Calculated properties

r2SCAN meta-GGA predicts that Mg$_{3}$Yb$_{4}$H$_{14}$ (P$\bar{6}$2m) has a B of 57 GPa. r2SCAN meta-GGA gives CdBeSSe (Pmn21) a lattice parameter along the a axis of 3.852 Å, a lattice parameter b of 6.859 Å, a unit-cell parameter c of 6.320 Å, a mass density of 4.623 g/cc, a mean nearest-neighbour distance of 2.239 Å and a shortest center-to-vertex distance in the Be coordination polyhedron of 2.071 Å. r²SCAN+rVV10 with HSE06 band edges predicts that a hydrogen interstitial defect in ZnMg$_{3}$Se$_{4}$ (P$\bar{4}$3m) has a (1+/1-) defect level above the top of the valence band of 1.88 eV and a (1+/1-) defect level below the bottom of the conduction band of 1.37 eV. r2SCAN meta-GGA predicts that WC-type MoN (P$\bar{6}$m2) has an avg. on-site spring constant k of Mo of 268 N/m and an avg. on-site spring constant k of N of 167 N/m. r2SCAN meta-GGA gives Al$_{4}$CuIrSr$_{2}$ (Amm2) a ρλ product along the least favorable axis of 25.1 ×10⁻¹⁶ Ω m². r2SCAN meta-GGA predicts that YPSe (Pnma) has an E$_{hull}$ of 0.0 meV/atom, a cohesive energy of the solid of 5.00 eV per atom and a mass density of 5.07 g/cc. r2SCAN meta-GGA predicts that PtMgPr (P$\bar{6}$2m) has a hyperbolic bandwidth of 0.00 eV and an average interband ε₂ between 800 and 2500 nm of 39. r²SCAN with HSE06 band edges gives manganese substituting for scandium in delafossite ScAgO$_{2}$ (at the chemical potentials of the host's decomposition phases) a formation energy at the VBM for charge state -1 of 3.13 eV.